We ran r²SCAN+rVV10 on As2 I3 P1 Pb6 in C2/m and found that its occupied As 4p band center relative to the Fermi level is -2.79 eV, its 3p orbital population per P atom (occupied states) is 3.8, its occupied P 3p band center relative to the Fermi level is -2.96 eV, its 5p orbital population per I atom (occupied states) is 5.2 and its occupied I 5p band center relative to the Fermi level is -3.47 eV.
When Ge1 Se8 V4 in Imm2 is calculated with r²SCAN, the occupied Se 4p band center relative to the Fermi level is -3.29 eV.
We ran r²SCAN+rVV10 on La3 Sb2 Te1 in P-3m1 and found that its occupied Sb 5p band center relative to the Fermi level is -2.32 eV, its 5s orbital population per Te atom (occupied states) is 1.6, its occupied Te 5s band center relative to the Fermi level is -12.08 eV, its 5p orbital population per Te atom (occupied states) is 4.5 and its occupied Te 5p band center relative to the Fermi level is -3.84 eV.
We ran r²SCAN+rVV10 on Cu2 Ge1 Hg1 Se2 Te2 in Fmm2 and found that its occupied Se 4p band center relative to the Fermi level is -3.75 eV.